PBEsol, quasi-harmonic to first order, at constant pressure, with the electrons' part, if any predicts that IrO4Rh [P21/c] has a PBEsol specific heat at constant pressure at 300 K of 106.8 J/(mol K).

PBEsol, quasi-harmonic to first order, at constant pressure, with the electrons' part, if any gives AlNaS2 [R-3m] a PBEsol specific heat at constant pressure at 300 K of 91.2 J/(mol K).

PBEsol, quasi-harmonic to first order, at constant pressure, with the electrons' part, if any gives As4Ho2MgZr [P4/mmm] a PBEsol specific heat at constant pressure at 300 K of 195.2 J/(mol K).

PBEsol, quasi-harmonic to first order, at constant pressure gives rock-salt magnesium sulfide (MgS) [Fm-3m] a PBEsol specific heat at constant pressure at 300 K of 46.2 J/(mol K). Experiment gives it a heat capacity of 45.6 J/(mol K) (298 K).

PBEsol, quasi-harmonic to first order, at constant pressure gives EuH3Rh [Pm-3m] a PBEsol specific heat at constant pressure at 300 K of 73.5 J/(mol K).

PBEsol, quasi-harmonic to first order, at constant pressure, with the electrons' part, if any gives BeIrLu [P63/mmc] a PBEsol specific heat at constant pressure at 300 K of 67.5 J/(mol K).

PBEsol, quasi-harmonic to first order, at constant pressure gives Hf3NZr3 [R3] a PBEsol specific heat at constant pressure at 300 K of 164.5 J/(mol K).

PBEsol, quasi-harmonic to first order, at constant pressure, with the electrons' part, if any predicts that AlB2-type LuB2 [P6/mmm] has a PBEsol specific heat at constant pressure at 300 K of 53.7 J/(mol K).